Calculated properties

Co5FeS8 (space group F-43m) by r²SCAN shifted to the HSE06 gap -> direct absorption at 589 nm 18 per μm, efficiency of an ideal solar cell 0.5 μm thick by direct absorption 14.3 %
BaZrSe3 (space group Pm-3m) by r²SCAN+rVV10 shifted to the HSE06 gap -> direct absorption at 589 nm 20 per μm, efficiency of an ideal solar cell 0.5 μm thick by direct absorption 14.6 %
In2V2O7 (space group Fd-3m) by r²SCAN+U shifted to the HSE06 gap -> direct absorption at 589 nm 0.00 per μm, efficiency of an ideal solar cell 0.5 μm thick by direct absorption 7.3 %
KSrFeAmO6 (space group F-43m) by r²SCAN+U shifted to the HSE06 gap -> direct absorption at 589 nm 1.8 per μm, efficiency of an ideal solar cell 0.5 μm thick by direct absorption 21.4 %
TlUS3 (space group Pm-3m) by r²SCAN+rVV10 shifted to the HSE06 gap -> direct absorption at 589 nm 27 per μm, efficiency of an ideal solar cell 0.5 μm thick by direct absorption 30.0 %
NaRa2NpO6 (space group Fm-3m) by r²SCAN shifted to the HSE06 gap + spin-orbit coupling -> direct absorption at 589 nm 0.00 per μm, efficiency of an ideal solar cell 0.5 μm thick by direct absorption 4.6 %
LiBa4Bi3O12 (space group Im-3m) by r²SCAN shifted to the HSE06 gap -> direct absorption at 589 nm 0.012 per μm, efficiency of an ideal solar cell 0.5 μm thick by direct absorption 13.3 %